DFT results

[DFT-r2SCAN] Nb3Ti [Fm-3m]: saturation magnetic polarisation J_s = 0.21 T, degree of spin polarisation at the Fermi energy = -2 %
[DFT-r2SCAN] RhNi14Ge [Amm2]: saturation magnetic polarisation J_s = 0.66 T, degree of spin polarisation at the Fermi energy = -68 %
[r2SCAN+U] RbAlCrF6 [Imma]: saturation magnetic polarisation J_s = 0.36 T
[r2SCAN+U] TiSrCsF6 [Imma]: saturation magnetic polarisation J_s = 0.072 T